Simulation summary

When monoclinic Si₂Se₃S (space group P2₁) is calculated with r²SCAN+D3(BJ), the cell volume is 307.1 Å³ and the number of formula units Z is 2.

When tetragonal intermetallic NbAu₃Zn₂ (space group P4/mmm) is calculated with PET-OMat-S (machine-learned potential), the cell volume V (Z = 1) is 100.3 Å³ and the volume per atom is 16.72 Å³.

When HfAgCu (space group P4/nmm) is calculated with DFT-HSE06, the cell volume is 101.7 Å³ and the number of formula units Z is 2.

We ran DFT-r2SCAN on SrCa2Ni3Ir3 (space group C2/m) and found that its unit cell volume is 607.0 Å³ and its number of formula units Z is 4.

When PtHg2 (space group P4/mmm) is calculated with DFT-PBEsol, the volume of the unit cell is 65.76 Å³ and the number of formula units Z is 1.

We ran r²SCAN+rVV10 on orthorhombic K₂Ce₂Se₅ (potassium cerium selenide) (space group Cmce) and found that its cell volume V (36 atoms) is 1013 Å³.

When trigonal VW₄S₈Cl₂ (space group P3̄m1) is calculated with r²SCAN+rVV10, the unit cell volume (Z = 1) is 276.8 Å³ and the volume per atom is 18.45 Å³.

We ran DFT-HSE06 on orthorhombic intermetallic Ir₄CuGa₃ (space group Fmmm) and found that its cell volume V (32 atoms) is 432.3 Å³ and its volume per atom is 13.51 Å³.

We ran r²SCAN+D3(BJ) on monoclinic VW₂S₄ (vanadium tungsten sulfide) (space group C2/m) and found that its cell volume V is 226.8 Å³ and its number of atoms in the cell is 14.

When Ga2Se2Te (space group R3m) is calculated with PBE+D3(BJ), the unit cell volume (hexagonal axes) is 344.1 Å³ and the number of formula units Z is 3.

When rhombohedral intermetallic Pt₃Ag (space group R3̄m) is calculated with DFT-r2SCAN, the unit-cell volume (hexagonal axes) is 187.8 Å³ and the number of formula units Z is 3.

When monoclinic ScGaO₃ (scandium gallium oxide) (space group C2/m) is calculated with PET-OMat-S (machine-learned potential), the cell volume (20 atoms) is 243.7 Å³ and the volume per atom is 12.19 Å³.